Calculated properties

1. β-Nb2C [P-31m]: PBEsol unit-cell volume 123.7 Å³, number of formula units Z 3
2. half-Heusler LiMgBi: r²SCAN unit-cell volume (Z = 4) 309.1 Å³
3. RuAg [Pmma]: HSEsol unit-cell volume (4 atoms) 60.84 Å³
4. K2TiFCl4 [P4/mmm]: r²SCAN unit-cell volume 209.9 Å³, number of atoms in the cell 8
5. CsSmGeSe4 [P212121]: r²SCAN+rVV10 unit-cell volume 867.2 Å³, number of formula units Z 4
6. Ba2Sr3CaMg2Si4O16 [P3m1]: r²SCAN+rVV10 unit-cell volume 357.8 Å³, number of atoms in the cell 28
7. GST-124 [R3m]: rev-vdW-DF2 unit-cell volume (hexagonal axes, Z = 3) 654.8 Å³
8. stranskiite (CuZn2As2O8): MACE-MPA-0 (machine-learned potential) unit-cell volume (13 atoms) 166.8 Å³, volume per atom 12.83 Å³
9. Sr2Ag3AuAl6 [P-6m2]: HSE06 unit-cell volume 243.3 Å³, number of formula units Z 1
10. Sc3SnC [Pm-3m]: r²SCAN+rVV10 unit-cell volume (Z = 1) 91.80 Å³
11. rock-salt stannous telluride: r²SCAN unit-cell volume 259.4 Å³, number of formula units Z 4, volume per atom 32.43 Å³
12. ZnHfS2O [Cc]: LDA unit-cell volume (Z = 4) 330.6 Å³